Computed values

With DFT-r2SCAN, we obtain for LiPd$_{2}$Be$_{15}$ (P$\bar{6}$m2) a net moment of 0.00 μB per atom.

With DFT-r2SCAN, we obtain for double perovskite neodymium magnesium titanate (remark: 4f moments left out) a net moment of 0.00 μB per atom.

Calculations on Yb$_{2}$Si$_{5}$N$_{8}$ (Cc) with DFT-r2SCAN yield a net moment of 0.00 μB per atom.

With r2SCAN+U, we obtain for CsNp(AsO$_{4}$)$_{2}$ (P$\bar{3}$) a net moment of 0.17 μB per atom.

Calculations on Mn$_{2}$GeSe$_{4}$ (Cmmm) (on the lattice of Mn2SnSe4) with optB86b-vdW yield a net moment of 0.00 μB per atom.

With DFT-r2SCAN, we obtain for Nb3Fe8Al (R3m) a net moment of 1.33 μB per atom.

With r2SCAN+rVV10, we obtain for VHfS4 (P-6m2) (on the lattice of WHfS4) a net moment of 0.17 μB per atom.

Calculations on ZnPt$_{3}$O$_{7}$ (Pnma) with DFT-r2SCAN yield a net moment of 0.00 μB per atom.

Calculations on rhombohedral bismuth iron oxide (R3c) with r2SCAN+rVV10 yield a net moment of 0.00 μB per atom. Experimentally, BiFeO3 (perovskite) has a saturation moment per atom of 0.01 μB (in a saturating field, 5 K, weak ferromagnetism of canted antiferromagnet, epitaxial film, SQUID magnetometry).

With DFT-r2SCAN, we obtain for Sc$_{3}$ZrSn (P2$_{1}$/m) a net moment of 0.00 μB per atom.

Calculations on Fe2NiPd (P4/mmm) with DFT-r2SCAN yield a net moment of 1.76 μB per atom.

With DFT-r2SCAN, we obtain for La$_{3}$CuO$_{5}$ (Pnma) a net moment of 0.00 μB per atom.